{"formula": "HfTiTaN3", "sg": "P-3m1", "xc": "CHGNet 0.3.0 (machine-learned potential)", "unit cell volume [Å³]": 128.4, "number of formula units Z": 2}
{"formula": "Al2GaInN4", "sg": "#25", "xc": "r2SCAN", "volume of the unit cell [Å³]": 94.39, "number of formula units Z": 1}
{"formula": "BaSrMg2SeS3", "sg": "Pmm2", "xc": "optB88-vdW", "cell volume [Å³]": 203.7, "number of atoms in the cell": 8}
{"formula": "AlAs2K2Rb", "sg": "#72", "xc": "r2SCAN+rVV10", "unit cell volume (Z = 4) [Å³]": 767.5, "volume per atom [Å³]": 31.98}
{"formula": "C8Rb", "sg": "#191", "xc": "MACE-MPA-0 (machine-learned potential)", "unit-cell volume (9 atoms) [Å³]": 124.6, "volume per atom [Å³]": 13.84}
{"formula": "MnS4V", "sg": "#65", "xc": "MACE-MPA-0 (machine-learned potential)", "unit cell volume (Z = 2) [Å³]": 206.0}
{"formula": "GaSb-I", "xc": "PBEsol+D3(BJ)", "unit-cell volume [Å³]": 225.3, "number of atoms in the cell": 8}
{"formula": "AlFe3Sn2", "sg": "#191", "xc": "r2SCAN", "unit cell volume [Å³]": 102.6, "number of atoms in the cell": 6, "volume per atom [Å³]": 17.10}
{"formula": "cubic CsClO4", "sg": "F-43m", "xc": "r2SCAN", "volume of the unit cell [Å³]": 492.2, "number of atoms in the cell": 24}
{"formula": "AgAl6Cu3", "sg": "#156", "xc": "HSEsol", "conventional cell volume (Z = 1) [Å³]": 151.7}
{"formula": "Ba3BeN2Se", "sg": "#123", "xc": "PBEsol", "unit-cell volume (7 atoms) [Å³]": 172.7}
{"formula": "LaGaBi2", "sg": "P6/mmm", "xc": "r2SCAN+rVV10", "cell volume V (24 atoms) [Å³]": 701.3}
{"formula": "RuRh2Ga3", "sg": "P4/mmm", "xc": "PET-OMat-S (machine-learned potential)", "unit-cell volume (6 atoms) [Å³]": 83.67, "volume per atom [Å³]": 13.95}
{"formula": "CsRbSiTe3", "sg": "#12", "xc": "r2SCAN+rVV10", "cell volume (Z = 4) [Å³]": 1006}
{"formula": "Ba2BiLuO6", "sg": "#12", "xc": "r2SCAN", "cell volume [Å³]": 311.4, "number of atoms in the cell": 20, "volume per atom [Å³]": 15.57}
{"formula": "BiIO2Ra", "sg": "#63", "xc": "r2SCAN+rVV10", "conventional cell volume (Z = 4) [Å³]": 524.2}